Q: What does MACE-MPA-0 (machine-learned potential) give for Na2CoSnO4 (P2/m)?
A: The unit-cell volume (Z = 1) is 95.93 Å³.

Q: What does SevenNet-0 (machine-learned potential) give for tetragonal SRO (I4/mcm)?
A: The unit cell volume is 250.9 Å³ and the number of formula units Z is 4.